compound & space group & system & method & result \\
\hline
Al$_7$Co$_2$Fe$_2$ & C2/m & - & HSE06 & near-Fermi-level density of states (DOS, window half-width ≈ 0.4 eV) 0.158 states/eV per atom; spin polarization ratio near the Fermi energy 12.30 %; max. atomic spin moment m$_s$ 2.369 Bohr magnetons \\
SnTa$_3$ & Pm$\bar{3}$n & Si replacing Sn (SiSn), 1 of 8 replaced & HSE06 & near-Fermi-level density of states (DOS, window half-width ≈ 0.4 eV) 0.727 states/eV per atom \\